Within r2SCAN, CuGa₂Zr₂ (P4/mbm, tetragonal) is found to have a unscreened plasma energy of free electrons of 2.71 eV, a least unscreened plasma energy over polarisations of 2.30 eV, a lowest plasmon of 14.79 eV, a sunlight absorbed by an opaque piece of 46 %, a daylight through a 10 nm film of 23 % and a width of hyperbolic range of 0.00 eV.
Ir2CuB (Cmcm) was studied in r2SCAN, where its unscreened plasma energy of free electrons equals 5.10 eV, its least unscreened plasma energy over polarisations equals 3.84 eV, its lowest plasmon equals 23.75 eV, its sunlight absorbed by an opaque piece equals 42 %, its daylight through a 10 nm film equals 23 % and its width of hyperbolic range equals 0.00 eV.